Computed values

YHO (P4/nmm)
functional: DFT (r2SCAN)
conventional cell volume (24 atoms): 300.0 Å³

YRuB$_2$ (Pnma, orthorhombic)
functional: DFT (r2SCAN)
conventional cell volume: 199.0 Å³
number of atoms in the cell: 16

ordered Ga$_{0.5}$Al$_{0.5}$P$_{0.5}$Sb$_{0.5}$ (P3m1, trigonal)
functional: DFT (PBE)
conventional cell volume (4 atoms): 100.3 Å³

ordered W$_{0.75}$Mo$_{0.25}$S$_{0.5}$Se$_{1.5}$ (P3m1, trigonal)
functional: PBE+D3(BJ)
conventional cell volume (12 atoms): 230.2 Å³
volume per atom: 19.18 Å³

NaAg2OsCl8 (P2/m)
functional: r2SCAN+rVV10
conventional cell volume (Z = 1): 283.3 Å³

Nb$_7$Fe$_8$Sb$_8$ (F$\bar{4}$3m, cubic)
functional: DFT (r2SCAN)
conventional cell volume (Z = 4): 1678 Å³

IrPt$_2$Sn (P4/mmm, tetragonal)
functional: DFT (PBEsol)
conventional cell volume (Z = 1): 63.02 Å³

Zn2GeS4 (I-42m)
functional: DFT (r2SCAN)
conventional cell volume (Z = 2): 297.8 Å³

inverse spinel CuFe2O4 (Imma)
functional: DFT (PBEsol)
conventional cell volume: 283.9 Å³
number of atoms in the cell: 28

W2Mo (Cmmm)
functional: hybrid DFT (HSE06)
conventional cell volume: 188.2 Å³
number of formula units Z: 4

ε-cobalt monosilicide
functional: DFT (PBEsol)
conventional cell volume (8 atoms): 84.39 Å³

NiMn2Te4 (C2/m)
functional: DFT (r2SCAN)
conventional cell volume: 331.9 Å³
number of atoms in the cell: 14

KAuSe$_2$ (P4/mbm, tetragonal)
functional: r2SCAN+rVV10
conventional cell volume: 215.0 Å³
number of formula units Z: 2
volume per atom: 26.87 Å³

Sb$_2$Po$_2$Se (R$\bar{3}$m, rhombohedral)
functional: r2SCAN+rVV10
conventional cell volume (hexagonal axes): 482.6 Å³
number of formula units Z: 3
volume per atom: 32.17 Å³

ordered RbI$_{1.5}$Br$_{1.5}$ (Pmc2$_1$, orthorhombic)
functional: r2SCAN+rVV10
conventional cell volume (32 atoms): 1205 Å³
volume per atom: 37.67 Å³

ordered Mg$_{0.5}$Cd$_{0.5}$Cl$_2$ (C2/m, monoclinic)
functional: r2SCAN+rVV10
conventional cell volume: 281.4 Å³
number of atoms in the cell: 12

ScCdNi$_4$ (F$\bar{4}$3m, cubic)
functional: hybrid DFT (HSE06)
conventional cell volume: 318.1 Å³
number of formula units Z: 4
volume per atom: 13.26 Å³

SrNi$_3$O$_6$ (Cmcm, orthorhombic)
functional: r2SCAN+rVV10
conventional cell volume (Z = 4): 480.8 Å³
volume per atom: 12.02 Å³

Mg2Zn2S3Se (Amm2)
functional: WC
conventional cell volume: 346.5 Å³
number of formula units Z: 2

Sr$_3$Ni$_2$O$_5$ (Immm, orthorhombic)
functional: DFT (PBEsol)
conventional cell volume (Z = 2): 267.6 Å³

CrCd$_3$ (Pm$\bar{3}$m, cubic)
functional: DFT (r2SCAN)
remark: not the ground state
conventional cell volume: 79.73 Å³
number of atoms in the cell: 4

Sr$_4$Bi$_3$ (I$\bar{4}$3d, cubic)
functional: r2SCAN+rVV10
conventional cell volume (Z = 4): 1032 Å³

LiCu$_5$Pt$_6$O$_{12}$ (P2/m, monoclinic)
functional: DFT (r2SCAN)
conventional cell volume (24 atoms): 281.5 Å³

Ti$_2$Sn$_2$MoSe$_{10}$ (C2, monoclinic)
functional: rev-vdW-DF2
conventional cell volume (30 atoms): 697.9 Å³